DFT results

With DFT (r2SCAN), we obtain for hexagonal Cu₂Ti (P6/mmm) a mean coefficient of linear thermal expansion at room temperature of 11.76 ppm/K, a basal-plane linear expansion coefficient α⊥ at room temperature of 10.19 ppm/K, a c-axis coefficient of thermal expansion (CTE) at room temperature of 14.89 ppm/K, a Grüneisen parameter at room temperature of 1.720, a Cp at room temperature of 72.54 J/(mol K) and a S(298.15 K) of 92.91 J/(mol K).

Calculations on orthorhombic SnTeSe (Pmn2₁) with r2SCAN+rVV10 yield a distance to the convex hull of 45 meV/atom, an atomization energy per atom of 3.16 eV/atom, a D(EF) of 0.11 per eV per atom, a bare Sommerfeld coefficient of 0.78 mJ/(mol K²), a mass density of 6.11 g/cm³ and a ΔEf with SOC of -0.272 eV/atom.

With DFT (r2SCAN), we obtain for Mn2BiTe (P-6m2) a distance to the convex hull of 99 meV/atom, an atomization energy per atom of 2.98 eV/atom, a D(EF) of 0.26 per eV per atom, a bare Sommerfeld coefficient of 2.44 mJ/(mol K²), a mass density of 7.55 g/cm³ and a ΔEf with SOC of -0.214 eV/atom.

Calculations on orthorhombic Ti₆Ge₅ (Ibam) with PBEsol+DMFT at 600 K with a fixed double counting yield a minimum of the magnetic-ion character at the VBM and at the CBM (DMFT, 0 if gapless or if the gap is set by a wide band) of 0.00 % and an electronic heat capacity coefficient by DMFT of 32 mJ/(mol K²).

Calculations on tetragonal Cu₂Pd₅Mg (I4/mmm) with DFT (r2SCAN) yield a distance to the convex hull of 35 meV/atom, an atomization energy per atom of 4.02 eV/atom, a D(EF) of 0.63 per eV per atom, a bare Sommerfeld coefficient of 11.76 mJ/(mol K²) and a mass density of 9.99 g/cm³.

With harmonic phonons (r2SCAN, with PBEsol's Born charges), we obtain for hexagonal ScGdO₃ (P6₃cm) a band-edge frequency ratio f_upper/f_lower of the first phononic bandgap calculated with r2SCAN (1 if no gap exists) of 1, an E_ZPE (r2SCAN) of 61.5 meV/atom, a vibrational contribution to the entropy at 298 K using the r²SCAN functional of 99.0 J/(mol K) and a CV(298 K) from r2SCAN harmonic phonons of 99.0 J/(mol K).

With DFT (r2SCAN), we obtain for tetragonal AgPd₁₅Fe₄ (P4/mmm) a distance to the convex hull of 15 meV/atom, an atomization energy per atom of 4.29 eV/atom, a D(EF) of 0.61 per eV per atom, a bare Sommerfeld coefficient of 28.6 mJ/(mol K²) and a mass density of 10.96 g/cm³.

With PBEsol+DMFT at 600 K with a fixed double counting, we obtain for monoclinic Nb₅TiC₄ (C2/m) a minimum of the magnetic-ion character at the VBM and at the CBM (DMFT, 0 if gapless or if the gap is set by a wide band) of 0.00 % and an electronic heat capacity coefficient by DMFT of 12 mJ/(mol K²).

With DFT (r2SCAN), we obtain for monoclinic Mn₂ScYGe₂C (Cm) a distance to the convex hull of 31 meV/atom, an atomization energy per atom of 4.89 eV/atom, a D(EF) of 0.40 per eV per atom, a bare Sommerfeld coefficient of 6.65 mJ/(mol K²) and a mass density of 5.83 g/cm³.

With PBEsol+DMFT, we obtain for tetragonal Tl₂Zn₄NbTa (P4/mmm) ((1+1) SL) an electronic specific-heat coefficient γ of 5.688 mJ/(mol K²).

Calculations on L12 Co₃Pt with PBEsol+DMFT yield an electronic specific-heat coefficient γ of 60.48 mJ/(mol K²).

With r2SCAN+rVV10, we obtain for rhombohedral AlLaBr (R3̄m) a distance to the convex hull of 17 meV/atom, an atomization energy per atom of 4.48 eV/atom, a D(EF) of 0.44 per eV per atom, a bare Sommerfeld coefficient of 3.09 mJ/(mol K²) and a mass density of 4.50 g/cm³.

Calculations on sulvanite NbCu₃Te₄ with r2SCAN+rVV10 yield a constant-volume heat capacity at 50 K of 76.8 J/(mol K), a constant-volume heat capacity at 100 K of 142.4 J/(mol K), a constant-volume heat capacity at 200 K of 181.6 J/(mol K), a constant-volume heat capacity at 298 K of 191.2 J/(mol K), a constant-volume heat capacity at 600 K of 197.6 J/(mol K) and a constant-volume heat capacity at 1000 K of 198.4 J/(mol K).

With DFT (r2SCAN), we obtain for SnWO4 (P213) a 50 K vibrational entropy of 25.2 J/(mol K), a 100 K vibrational entropy of 61.8 J/(mol K), a 200 K vibrational entropy of 121.2 J/(mol K), a 298 K vibrational entropy of 164.4 J/(mol K), a 600 K vibrational entropy of 254.4 J/(mol K) and a 1000 K vibrational entropy of 326.4 J/(mol K). In the lab, SnWO4 (phase not stated) shows a standard entropy of 151 J/(mol K) (298 K).

With DFT (r2SCAN), we obtain for cubic Ru₇U₄As₆ (Im3̄m) a distance to the convex hull of 0.0 meV/atom, an atomization energy per atom of 5.61 eV/atom, a D(EF) of 0.45 per eV per atom, a bare Sommerfeld coefficient of 18.0 mJ/(mol K²), a mass density of 12.04 g/cm³ and a ΔEf with SOC of -0.734 eV/atom.

Calculations on B11 AgTi with PBEsol+DMFT yield an electronic specific-heat coefficient γ of 1.952 mJ/(mol K²).

With DFT (r2SCAN), we obtain for tetragonal Ga₇MgLa₂ (P4̄m2) a distance to the convex hull of 21 meV/atom, an atomization energy per atom of 3.50 eV/atom, a D(EF) of 0.48 per eV per atom, a bare Sommerfeld coefficient of 11.4 mJ/(mol K²) and a mass density of 6.31 g/cm³.

Calculations on monoclinic Fe₂S₃ (P2₁/m) with PBEsol+DMFT yield an electronic specific-heat coefficient γ of 16.460 mJ/(mol K²).

Calculations on monoclinic TaNb₂SiGe₅ (C2) (under biaxial strain of +1.2% in the (001) plane) with PBEsol+DMFT yield an electronic specific-heat coefficient γ of 11.160 mJ/(mol K²).

Calculations on hexagonal LaHBr₂ (P6₃/mmc) with r2SCAN+rVV10, harmonic yield a band-edge frequency ratio f_upper/f_lower of the first phononic bandgap calculated with r2SCAN (1 if no gap exists) of 3.68, an E_ZPE (r2SCAN) of 60.0 meV/atom and a vibrational contribution to the entropy at 298 K using the r²SCAN functional of 128.8 J/(mol K).

Calculations on orthorhombic In₃Pt (Pnma) with DFT (r2SCAN) yield a distance to the convex hull of 72 meV/atom, an atomization energy per atom of 3.61 eV/atom, a D(EF) of 0.28 per eV per atom, a bare Sommerfeld coefficient of 2.64 mJ/(mol K²), a mass density of 10.38 g/cm³ and a ΔEf with SOC of -0.374 eV/atom.

Calculations on monoclinic Ti₃B₂O (C2/c) with PBEsol+DMFT yield an electronic specific-heat coefficient γ of 3.348 mJ/(mol K²).

With PBEsol+DMFT, we obtain for monoclinic CrTi₅N₆ (C2/m) (remark: not the ground state) an electronic specific-heat coefficient γ of 32.81 mJ/(mol K²).

Calculations on η-Ni₂Ti₄O with DFT (r2SCAN) yield a distance to the convex hull of 0.0 meV/atom, an atomization energy per atom of 5.56 eV/atom, a D(EF) of 0.64 per eV per atom, a bare Sommerfeld coefficient of 10.57 mJ/(mol K²) and a mass density of 6.01 g/cm³.